DFT results

[DD-r2SCANH] RaBa2Se3 [P-3m1]: computed band gap Eg = 3.6 eV
[HSE12] VWRhNi [Pmmm]: computed band gap Eg = 0.0 eV